DFT results

| Crystal | Space group | Theory | Calculated band gap E_g [eV] |
|---|---|---|---|
| C10H6I2 | Cc | r2SCAN+rVV10 | 1.49 |